Calculated properties

GFN1-xTB (tight binding) run on W2TiMoS8 (space group Pmm2), neutral S vacancy (next to 2 Ti and 1 W), 24-atom cell (remark: doubtful: it relaxed to a cell whose proportions differ from the given one's by over 8%) finished: density of states within about 0.4 eV of the Fermi level = 0.406 states/eV per atom